Calculated properties

- tetragonal Y2Rh5ZnB2 [No. 127]: r2SCAN electronic density of states at the Fermi level N(E<sub>F</sub>) 0.41 per eV per atom